Task: estimate the r²SCAN result for SnGa2Pt3 [P2_1/m, #11].
Answer: plasma frequency 5.11 eV, rms Fermi velocity 8.40 ×10⁵ m/s, resistivity times mean free path 16.5 ×10⁻¹⁶ Ω m², lowest plasma frequency 3.62 eV, highest plasma frequency 6.74 eV and resistivity times mean free path along best axis 9.77 ×10⁻¹⁶ Ω m²

Task: estimate the r²SCAN result for V4GaAsN2 [P-6m2].
Answer: plasma frequency 3.37 eV, rms Fermi velocity 3.07 ×10⁵ m/s, resistivity times mean free path 14.6 ×10⁻¹⁶ Ω m², lowest plasma frequency 2.64 eV, highest plasma frequency 3.68 eV and resistivity times mean free path along best axis 11.7 ×10⁻¹⁶ Ω m²

Task: estimate the r²SCAN result for the (100) surface of FeMn3 [Pmmm, #47].
Answer: surface energy 1.79 J/m²

Q: What does r2SCAN+rVV10 with HSE06 band edges give for cubic Mo(110) deposited on cubic Gd2O3(110) (remark: this method failed a lab check: a barrier's change between two metals on one substrate; 4f levels left out)?
A: The electron barrier is 1.46 eV and the hole barrier is 3.93 eV.

Task: estimate the r2SCAN + spin-orbit coupling result for W2VSe4S2 [P3m1, #156].
Answer: magnetic anisotropy constant -0.089 MJ/m³, magnetic anisotropy energy -0.10 meV per magnetic atom and spin magnetisation 0.07 T

Task: estimate the r2SCAN+rVV10 with HSE06 band edges result for the cubic NbRuSb(110)/rhombohedral KSmS2(10-14) heterointerface (remark: 4f levels left out).
Answer: valence offset (film less substrate) 1.67 eV and conduction offset (film less substrate) -0.43 eV

Q: What does r2SCAN+rVV10 give for Al4Ga14Ti16Li4Rb [P4/mmm, #123]?
A: The density is 4.92 g/cm³, the energy above competing phases is 25 meV/atom, the cohesive energy is 4.13 eV/atom and the states at Fermi level is 0.58 per eV per atom.

Task: estimate the ensemble Monte Carlo (on r2SCAN's valleys corrected by HSE06, with an input set by hand) result for indium phosphide (bands: hse06, direction: fastest, kelvin: 300, field: 100, length: 50, screening: 0.01185) (remark: with an input chosen by hand).
Answer: maximum drift velocity of electrons 2.33 10⁷ cm/s, field at which electrons reach 90% of their maximum velocity 4.8 kV/cm, field at the electrons' peak velocity 6.8 kV/cm, fall of the electrons' velocity between the field of its maximum and twice that field 35 %, drift velocity of electrons at 100 kV/cm 0.72 10⁷ cm/s and mean energy of electrons at 100 kV/cm 0.946 eV

Q: What does SOGGA11 give for NbTaSn2O7 [Cm, #8] (remark: doubtful: it includes the strain energy of another functional's geometry)?
A: The energy of mixing from Sn2Nb2O7 and Sn2Ta2O7 in the C2/m structure is 1.687 meV/atom.

Task: estimate the r²SCAN result for PbAg2Se2 [P-3m1].
Answer: volume 24.6 Å³ per atom

Q: What does r2SCAN+rVV10 give for cubic Cu3NbSe4(110) deposited on monoclinic La2Si2O7(011)?
A: The work of separation is 0.959 J/m², the shortest distance across is 1.94 Å and the interface dipole is 1.47 eV.

Task: estimate the r²SCAN result for Au2Ru2Ce3Si4 [Immm, #71].
Answer: volume 20.0 Å³ per atom